| Compound | Symmetry | Method | Remark | Result |
|---|---|---|---|---|
| Mn8Al | I4/mmm | PBEsol+DMFT | - | electronic heat capacity coefficient γ 112.68 mJ/(mol K²) |
| FeIr2Pt | C2/m | r²SCAN | - | energy above hull 73 meV/atom; cohesive energy 6.26 eV/atom; states at Fermi level 0.78 per eV per atom; unenhanced Sommerfeld coefficient 7.32 mJ/(mol K²); density 18.77 g/cm³; formation energy with spin-orbit coupling -0.107 eV/atom |
| La3FeSi3 | C2/m | r²SCAN | - | energy above hull 54 meV/atom; cohesive energy 4.99 eV/atom; states at Fermi level 0.49 per eV per atom; unenhanced Sommerfeld coefficient 7.98 mJ/(mol K²); density 5.56 g/cm³ |
| CaMg2SbAs | P3m1 | GGA-PBEsol | - | entropy at 298.15 K 167.80 J/(mol K) |
| Pd7AgSb2 | I4/mmm | r²SCAN | - | energy above hull 76 meV/atom; cohesive energy 3.95 eV/atom; states at Fermi level 0.34 per eV per atom; unenhanced Sommerfeld coefficient 7.9 mJ/(mol K²); density 10.28 g/cm³; formation energy with spin-orbit coupling -0.275 eV/atom |
| tetragonal Zr₄Pt | I4/mmm | r²SCAN | - | energy above hull 71 meV/atom; cohesive energy 6.12 eV/atom; states at Fermi level 0.96 per eV per atom; unenhanced Sommerfeld coefficient 11.30 mJ/(mol K²); density 8.75 g/cm³; formation energy with spin-orbit coupling -0.427 eV/atom |
| trigonal Mg₂Pd₃Sb | P-3m1 | r²SCAN | - | energy above hull 15 meV/atom; cohesive energy 3.70 eV/atom; states at Fermi level 0.34 per eV per atom; unenhanced Sommerfeld coefficient 4.74 mJ/(mol K²); density 8.18 g/cm³; formation energy with spin-orbit coupling -0.644 eV/atom |
| tetragonal MgIn₂GeN₄ | I-42m | r²SCAN | - | lowest optical phonon at the zone centre (negative if imaginary) 142.7 cm⁻¹; mean linear thermal expansion coefficient at 300 K 3.932 10⁻⁶/K; mean Grüneisen parameter at 300 K 0.788; heat capacity at constant pressure at 300 K 147.12 J/(mol K); entropy at 298.15 K 146.88 J/(mol K) |
| Dy2Au2In | P4/mbm | r²SCAN | 4f levels left out | energy above hull 0.0 meV/atom; states at Fermi level 0.62 per eV per atom; unenhanced Sommerfeld coefficient 7.30 mJ/(mol K²); density 11.97 g/cm³; formation energy with spin-orbit coupling -0.939 eV/atom |
| orthorhombic Sr₂MgGa₃ | Fmmm | r²SCAN | - | energy above hull 74 meV/atom; cohesive energy 2.72 eV/atom; states at Fermi level 0.39 per eV per atom; unenhanced Sommerfeld coefficient 5.52 mJ/(mol K²); density 4.29 g/cm³ |
| triclinic (C₄H₈N₁₀)Cl₂·2H₂O | P-1 | r2SCAN+rVV10 | - | vibrational entropy (50 K) 42 J/(mol K); vibrational entropy (100 K) 117 J/(mol K); vibrational entropy (200 K) 249 J/(mol K); vibrational entropy (298 K) 363 J/(mol K); vibrational entropy (600 K) 648 J/(mol K); vibrational entropy (1000 K) 924 J/(mol K) |
| CsTmZnTe3 | Cmcm | r2SCAN+rVV10 | - | vibrational entropy (50 K) 58.8 J/(mol K); vibrational entropy (100 K) 132.6 J/(mol K); vibrational entropy (200 K) 226.8 J/(mol K); vibrational entropy (298 K) 284.4 J/(mol K); vibrational entropy (600 K) 387.6 J/(mol K); vibrational entropy (1000 K) 463.8 J/(mol K) |